Simulation summary

We ran r2SCAN on Y2Rh2PbSi (space group Imma) and found that its mean nearest-neighbour (NN) distance of lead for a coordination number of 4 is 2.798 Å.